BeO [No. 216] (calculated at 300 K) was studied in DFT (r2SCAN), where its median free path of the heat carriers equals 110 nm, its thermal-conductivity-weighted median phonon group velocity equals 7.0 km s⁻¹ and its median τph (heat carriers) equals 15 ps. Within DFT (r2SCAN), painite (Al₉BCaO₁₈Zr) (calculated at 300 K) is found to have a median free path of the heat carriers of 29 nm, a thermal-conductivity-weighted median phonon group velocity of 4.6 km s⁻¹ and a median τph (heat carriers) of 6.2 ps. D022 InPd₃ (calculated at 600 K) was studied in DFT (r2SCAN), where its median free path of the heat carriers equals 3.0 nm, its thermal-conductivity-weighted median phonon group velocity equals 2.2 km s⁻¹ and its median τph (heat carriers) equals 1.2 ps. Within r2SCAN+rVV10, Bi₂O₄Sr [No. 12] (calculated at 300 K) is found to have a median free path of the heat carriers of 13 nm, a thermal-conductivity-weighted median phonon group velocity of 1.8 km s⁻¹ and a median τph (heat carriers) of 8.1 ps. AlBaF₇Mn [No. 15] (calculated at 300 K) was studied in r2SCAN+U, where its median free path of the heat carriers equals 7.5 nm, its thermal-conductivity-weighted median phonon group velocity equals 2.2 km s⁻¹ and its median τph (heat carriers) equals 3.3 ps. Within DFT (r2SCAN), Nd₂S₅Sn [No. 55] (calculated at 300 K) is found to have a median free path of the heat carriers of 14 nm, a thermal-conductivity-weighted median phonon group velocity of 2.2 km s⁻¹ and a median τph (heat carriers) of 6.1 ps. Within r2SCAN+U, CoO₆ScSr₃ [No. 167] (calculated at 300 K) is found to have a median free path of the heat carriers of 23 nm, a thermal-conductivity-weighted median phonon group velocity of 3.6 km s⁻¹ and a median τph (heat carriers) of 7.1 ps. Within r2SCAN+U, C₂FeO₆Zn [No. 2] (calculated at 300 K) is found to have a median free path of the heat carriers of 15 nm, a thermal-conductivity-weighted median phonon group velocity of 3.2 km s⁻¹ and a median τph (heat carriers) of 3.9 ps. Within DFT (r2SCAN), AgCd₂GaS₄ [No. 121] (calculated at 300 K) is found to have a median free path of the heat carriers of 69 nm, a thermal-conductivity-weighted median phonon group velocity of 1.9 km s⁻¹ and a median τph (heat carriers) of 31 ps. Ba2ScRuO6 [Fm-3m] (at 600 K) was studied in DFT (r2SCAN), where its median free path of the heat carriers equals 30 nm, its thermal-conductivity-weighted median phonon group velocity equals 3.2 km s⁻¹ and its median τph (heat carriers) equals 8.7 ps. As₂CdSr₂ [No. 36] (calculated at 300 K) was studied in r2SCAN+rVV10, where its median free path of the heat carriers equals 32 nm, its thermal-conductivity-weighted median phonon group velocity equals 2.0 km s⁻¹ and its median τph (heat carriers) equals 13 ps. Within r2SCAN+U, As₂BaO₈V [No. 14] (calculated at 300 K) is found to have a median free path of the heat carriers of 8.7 nm, a thermal-conductivity-weighted median phonon group velocity of 1.9 km s⁻¹ and a median τph (heat carriers) of 5.2 ps. Within DFT (r2SCAN), CaGeO₅Si [No. 15] (calculated at 600 K) is found to have a median free path of the heat carriers of 13 nm, a thermal-conductivity-weighted median phonon group velocity of 4.1 km s⁻¹ and a median τph (heat carriers) of 2.8 ps. O₆TeY₂ [No. 19] (calculated at 600 K) was studied in DFT (r2SCAN), where its median free path of the heat carriers equals 20 nm, its thermal-conductivity-weighted median phonon group velocity equals 3.2 km s⁻¹ and its median τph (heat carriers) equals 5.5 ps. V6C5 [P3112] (at 600 K) was studied in DFT (r2SCAN), where its median free path of the heat carriers equals 58 nm, its thermal-conductivity-weighted median phonon group velocity equals 5.0 km s⁻¹ and its median τph (heat carriers) equals 13 ps. Within DFT (r2SCAN), BiInS₄Zn [No. 74] (calculated at 300 K) is found to have a median free path of the heat carriers of 80 nm, a thermal-conductivity-weighted median phonon group velocity of 2.1 km s⁻¹ and a median τph (heat carriers) of 35 ps. Li2Cu3(SeO3)2(SeO4)2 [C2/c] (at 600 K) was studied in DFT (r2SCAN), where its median free path of the heat carriers equals 12 nm, its thermal-conductivity-weighted median phonon group velocity equals 2.0 km s⁻¹ and its median τph (heat carriers) equals 5.6 ps. Within r2SCAN+U, CoIn2GeO6 [R3] (at 300 K) is found to have a median free path of the heat carriers of 75 nm, a thermal-conductivity-weighted median phonon group velocity of 3.1 km s⁻¹ and a median τph (heat carriers) of 21 ps. Within DFT (r2SCAN), GaLa₃MnS₇ [No. 173] (calculated at 300 K) is found to have a median free path of the heat carriers of 58 nm, a thermal-conductivity-weighted median phonon group velocity of 2.4 km s⁻¹ and a median τph (heat carriers) of 17 ps. Ba₃F₁₀Nb [No. 63] (calculated at 300 K) was studied in DFT (r2SCAN), where its median free path of the heat carriers equals 8.9 nm, its thermal-conductivity-weighted median phonon group velocity equals 2.1 km s⁻¹ and its median τph (heat carriers) equals 4.1 ps. Within DFT (r2SCAN), thortveitite (Sc2Si2O7) [C2/m] (at 600 K) is found to have a median free path of the heat carriers of 14 nm, a thermal-conductivity-weighted median phonon group velocity of 4.2 km s⁻¹ and a median τph (heat carriers) of 3.0 ps. langasite-type Al₃NbO₁₄Si₂Sr₃ (calculated at 600 K) was studied in DFT (r2SCAN), where its median free path of the heat carriers equals 4.5 nm, its thermal-conductivity-weighted median phonon group velocity equals 2.9 km s⁻¹ and its median τph (heat carriers) equals 1.5 ps. AuORb [No. 139] (calculated at 300 K) was studied in DFT (r2SCAN), where its median free path of the heat carriers equals 21 nm, its thermal-conductivity-weighted median phonon group velocity equals 1.2 km s⁻¹ and its median τph (heat carriers) equals 14 ps. Within r2SCAN+rVV10, AlBS₃ [No. 36] (calculated at 600 K) is found to have a median free path of the heat carriers of 33 nm, a thermal-conductivity-weighted median phonon group velocity of 4.2 km s⁻¹ and a median τph (heat carriers) of 6.8 ps.